Within r²SCAN linear response, Monte Carlo, Fe₂Ga₂GeN₅ (space group C2, no. 5) (transition: Néel) is found to have a linear-response Néel temperature TN of 507 K.

elemental mercury (space group Pm-3n, no. 223) was studied in DFT-PBE, where its formation energy per atom equals -0.01 eV/atom.